Calculations on delafossite CuInO2 in R-3m with r²SCAN yield a CBM effective mass of 0.49 m₀.

Calculations on AlSrGeH in P3m1 (+2% isotropic strain within the (0001) plane) with GGA-PBEsol yield a CBM effective mass of 0.21 m₀.

With vdW-DF-cx, we obtain for the hafnium platinum silicide HfPtSi in F-43m a CBM effective mass of 1.02 m₀.

With LDA, we obtain for InPS$_2$Te$_2$ in C2 (-3% isotropic strain within the (001) plane) (remark: doubtful: the gap is so narrow that the bands may be inverted) a CBM effective mass of 0.35 m₀.

With GLLB-SC, we obtain for brucite MgH2O2 in P-3m1 a CBM effective mass of 0.51 m₀.

Calculations on AlBP$_2$ in P-4m2 with GGA-PBE (remark: doubtful) yield a CBM effective mass of 0.43 m₀.

Calculations on antifluorite Rb2S in Fm-3m (-0.8% biaxial strain in the (001) plane) with GGA-PBEsol yield a CBM effective mass of 0.33 m₀.

Calculations on NbHfCaRbO$_6$ in F-43m (using the KCaHfNbO$_6$ cell parameters) with LDA yield a CBM effective mass of 0.46 m₀.

Calculations on the scandium yttrium gallium nitride ScYGaN$_3$ in P3m1 (using the ScInGaN$_3$ cell parameters) with SCAN yield a CBM effective mass of 0.36 m₀.

With r2SCAN+U+rVV10, we obtain for rhombohedral lanthanum chromium oxide in #167 a CBM effective mass of 0.99 m₀.

With GGA-PBEsol, we obtain for GaBPSb in P3m1 a CBM effective mass of 0.37 m₀.

With GGA-PBE, we obtain for cubic diamond (C) (-0.8% isotropic strain within the (001) plane) a CBM effective mass of 0.40 m₀. In the lab, unstrained C (diamond, Fd-3m) shows an electron mass of 0.386 m_e (single crystal, conductivity, time-resolved cyclotron resonance).